First-principles data

## BaSbH (space group #160)
r2SCAN-L results
unit cell volume (hexagonal axes, Z = 3): 273.0 Å³

## WBaS4 (space group #62)
r2SCAN+rVV10 results
conventional cell volume (Z = 4): 657.6 Å³

## LaHTeSe (space group #6)
DFT-PBEsol results
unit cell volume: 209.3 Å³
number of formula units Z: 2
volume per atom: 26.16 Å³

## TaVGe (space group Pnma)
DFT-r2SCAN results
conventional cell volume (Z = 4): 181.6 Å³
volume per atom: 15.13 Å³

## PdMoTi2 (space group #225)
PET-OMat-S (machine-learned potential) results
unit cell volume (Z = 4): 249.7 Å³

## Cu2SrO3 (space group #65)
MACE-MPA-0 (machine-learned potential) results
volume of the conventional unit cell (12 atoms): 163.8 Å³
volume per atom: 13.65 Å³

## Sc2BC2 (space group I4/mmm)
DFT-PBEsol results
cell volume (10 atoms): 115.3 Å³

## Cd2SnO4 (space group Pbam)
r2SCAN+D4 results
cell volume V: 176.1 Å³
number of formula units Z: 2

## Ba2Y2LiAg3 (space group I4mm)
MACE-MPA-0 (machine-learned potential) results
volume of the conventional unit cell: 473.1 Å³
number of atoms in the cell: 16
volume per atom: 29.57 Å³

## LiSr2Si (space group #38)
DFT-r2SCAN results
conventional cell volume: 253.3 Å³
number of formula units Z: 2

## AuCu3Cl4 (space group #139)
PET-OMat-S (machine-learned potential) results
cell volume (16 atoms): 292.9 Å³

## Ba2C2Br (space group #15)
DFT-PBEsol results
cell volume: 535.0 Å³
number of atoms in the cell: 20

## Fe4TaHf (space group #164)
DFT-r2SCAN results
unit-cell volume: 168.1 Å³
number of atoms in the cell: 12

## MoRu9 (space group P-6m2)
PET-OMat-S (machine-learned potential) results
conventional cell volume (10 atoms): 139.6 Å³
volume per atom: 13.96 Å³

## SnAl2BaO6 (space group #123)
DFT-r2SCAN results
conventional cell volume: 106.6 Å³
number of atoms in the cell: 10
volume per atom: 10.66 Å³

## Sr3TeO6 (space group #148)
DFT-PBEsol results
unit cell volume (hexagonal axes): 445.8 Å³
number of formula units Z: 3
volume per atom: 14.86 Å³

## CrTlCs2F6 (space group #225)
MS-B86bl results
cell volume (Z = 4): 834.2 Å³

## AgAc4LiO8 (space group #65)
DFT-r2SCAN results
unit cell volume: 453.9 Å³
number of atoms in the cell: 28

## FeBi2LaO6 (space group #146)
DFT-PBEsol results
cell volume (hexagonal axes): 440.7 Å³
number of formula units Z: 3

## ZnSeO3 (space group #61)
SCAN results
cell volume (40 atoms): 534.4 Å³

## kaolinite (Al2Si2O9H4)
r2SCAN+rVV10 results
conventional cell volume (Z = 1): 162.0 Å³

## H2Sb2TiO6 (space group #164)
PBE+D3(BJ) results
unit cell volume (Z = 1): 159.2 Å³

## VTiO4 (space group #8)
DFT-r2SCAN results
volume of the conventional unit cell: 280.3 Å³
number of formula units Z: 4

## Tb18Pb8I18Cl (space group #164)
r2SCAN+rVV10 results
cell volume: 1572 Å³
number of formula units Z: 1
volume per atom: 34.93 Å³